Calculated properties

NaCuS [P6₃/mmc] / an optimally tuned hybrid (PBE-based) / short-range HFX fraction αSR (tuned) 27.5 % / Wannier spread Ω of the orbital used for tuning 0.63 Å²